C in Fd-3m, Ge on C's site next to Sn on C's site; DFT-r2SCAN (remark: Ge_C–Sn_C(+1) may not be converged; Ge_C–Sn_C(0) may not be converged); (+/0) level relative to the valence band maximum: 0.96 eV
TaNbWZn in No. 139; PET-OMat-S (machine-learned potential); K0: 181 GPa
Zr2Mn5B4 in No. 69; DFT-r2SCAN; C11: 349 GPa; C12: 108 GPa; C13: 29.2 GPa; C22: 271 GPa; C23: 159 GPa; C33: 270 GPa
Ni2CoS6 in No. 61; DFT-r2SCAN; mean atomic volume: 14.9 Å3/atom
C8H3ClN3OS4 in No. 33; r2SCAN+rVV10; nearest-neighbour C–H distance: 1.09 angstrom; nearest-neighbour C–N distance: 1.16 angstrom; nearest-neighbour C–O distance: 1.25 angstrom; distance between nearest carbon atoms: 1.39 angstrom; nearest-neighbour N–S distance: 1.60 angstrom; nearest-neighbour C–S distance: 1.71 angstrom
Rh4CoGa5(110) surface in No. 123, slab thickness = 4.2 Å; DFT-HSE06 (remark: doubtful); workfunction: 4.74 eV
Ag3Tl2BiO6 in No. 12, (100) biaxial strain, ε = +0.8%; DFT-HSE06; mean atomic volume: 17.0 Å3/atom
CoRu3 in No. 194, copper dissolved at low concentration; DFT-r2SCAN; solution energy of Cu relative to its pure element: 0.55 eV; enthalpy of solution of Cu at saturation: 0.55 eV; V(cell with one Cu solute) − V(pristine cell): 1.4 Å^3; ΔH_sol(saturation) − ΔH_sol(elemental reference): 0.00 eV
Nd3TiSb5 in No. 193; r2SCAN+rVV10; plasma frequency: 3.28 eV; root mean square (RMS) electron velocity on the Fermi surface: 5.45 ×10⁵ m/s; resistivity–mean free path product (ρλ): 30.3 ×10⁻¹⁶ Ω m²; ħω_p,min: 2.09 eV; ωp,max: 4.85 eV; product of resistivity and electron mean free path along the most favourable axis: 16.5 ×10⁻¹⁶ Ω m²
BaNb4O11 in No. 182, negative charge carriers (e⁻); HSE06 with spin–orbit coupling; absolute Seebeck coefficient S(T = 900 K) at doping level N = 1e+18 cm⁻³: -794 μV/K; absolute Seebeck coefficient S(T = 900 K) at doping level N = 1e+19 cm⁻³: -595 μV/K; absolute Seebeck coefficient S(T = 900 K) at doping level N = 1e+20 cm⁻³: -397 μV/K; absolute Seebeck coefficient S(T = 900 K) at doping level N = 1e+21 cm⁻³: -203 μV/K
MgCo4B4 in No. 67; DFT-r2SCAN; Vzz at the Mg nucleus: 2.72 ×10²¹ V/m²; EFG asymmetry parameter η at the Mg site: 0.45; absolute value of eQV_zz/h at the magnesium nucleus: 13.1 MHz; highest NQR transition frequency for Mg: 3.79 MHz
ordered Cs1.5Rb0.25K0.25CuP in No. 8; DFT-PBEsol; mean atomic volume: 30.2 Å3/atom